Computed values

Task: estimate the DFT (r2SCAN) result for LaPdGa₆ (P4/mmm).
Answer: superconducting gap 0.085 meV, London penetration depth 51 nm, coherence length 1300 nm, Sommerfeld coefficient with phonon enhancement 8.0 mJ/(K² mol of formula units), states of both spins at Fermi level 0.29 per eV per atom and plasma energy 4.7 eV

Q: What does r2SCAN+rVV10 with HSE06 band edges give for Cd vacancy in MgCdSe2 (R3m) (in the growth that favours it most)?
A: The formation energy with Fermi level at valence band top (charge +3) is 1.89 eV, the formation energy with Fermi level at valence band top (charge +2) is 1.52 eV, the formation energy with Fermi level at valence band top (charge 0) is 2.64 eV, the formation energy with Fermi level at valence band top (charge -1) is 2.83 eV and the formation energy with Fermi level at valence band top (charge -2) is 4.33 eV.

Task: estimate the r2SCAN+rVV10 with HSE06 band edges result for Se on the Mo site in W₇MoSe₁₆ (P6̄m2).
Answer: zero phonon line (hole capture at charge -1) 0.88 eV, relaxation energy (hole capture at charge -1) 0.03 eV, emission peak if radiative (hole capture at charge -1) 0.85 eV and emission width at 300 K (hole capture at charge -1) 0.10 eV

Q: What does r2SCAN shifted to the HSE06 gap give for Rb₃(SeO₄)F (P4̄3m)?
A: The onset of direct absorption at 10 per μm is 7.33 eV, the direct absorption at 589 nm is 0.00 per μm and the efficiency of an ideal solar cell 0.5 μm thick by direct absorption is 0.0 %.

Task: estimate the DFT (r2SCAN) result for Ca4MgIn5 (P4/mmm).
Answer: resistivity times mean free path along worst axis 18.4 ×10⁻¹⁶ Ω m²

Q: What does r2SCAN+rVV10 give for BaSrCdSb₂ (Cmc2₁)?
A: The shear modulus is 21.1 GPa, the Young's modulus is 52.7 GPa, the Poisson ratio is 0.25, the density is 5.51 g/cm³, the hydrostatic bulk modulus is 32.6 GPa and the universal anisotropy index is 0.91.

Task: estimate the DFT (r2SCAN) result for BaIrGa₆ (P4/mmm).
Answer: density 7.77 g/cm³, energy above competing phases 26 meV/atom, cohesive energy 3.75 eV/atom and states at Fermi level 0.35 per eV per atom

Task: estimate the r2SCAN with HSE06 band edges result for Sr substituting for C in 4H-SiC (site 2a at 0 0 0.19) (remark: further charges may be stable).
Answer: transition level above valence band (+1/-1) 2.76 eV and transition level below conduction band (+1/-1) 0.38 eV

Q: What does r2SCAN+rVV10 with HSE06 band edges give for Ca₂GeO₄(100)/BaS₃(101), coincidence cell 2?
A: The valence offset (film less substrate) is -1.97 eV and the conduction offset (film less substrate) is 1.03 eV.

Task: estimate the DFT (r2SCAN) result for titanium-tantalum-zirconium amorphous alloy (60 at.% Ti, 20 at.% Ta and 20 at.% Zr) (remark: a learned potential made the glass; some cells are partly ordered; this method failed its lab check).
Answer: total thermal conductivity (100 K) 2.00 W/(m K), total thermal conductivity (150 K) 2.84 W/(m K), total thermal conductivity (200 K) 3.63 W/(m K), total thermal conductivity (250 K) 4.41 W/(m K), total thermal conductivity (400 K) 6.73 W/(m K) and total thermal conductivity (500 K) 8.28 W/(m K)

Q: What does r2SCAN+rVV10 give for C₁₆H₁₂ClN₃S (P1̄)?
A: The field gradient Vzz (S) is 13.9 ×10²¹ V/m², the field gradient's asymmetry (S) is 0.66, the quadrupole coupling size (S) is 23.3 MHz, the highest NQR line (S) is 12.4 MHz, the field gradient Vzz (Cl) is 34.4 ×10²¹ V/m² and the field gradient's asymmetry (Cl) is 0.16.

Q: What does hybrid DFT (HSE06) give for the (10-1) surface of Ba2Cu(OH)6 (P21/c) (ending in H over O, from the bulk band edges)?
A: The surface ionization energy is 5.38 eV.